Simulation summary

r2SCAN predicts that helium at an interstitial site (He<sub>i</sub>) in CaS<sub>10</sub>Sc<sub>8</sub>Si in P-1, No. 2 has a binding energy of one added He atom of -0.34 eV, a volume that one added He atom takes up of 3.8 Å³ and a change of the cell's net moment with one He atom added of 0.00 μB.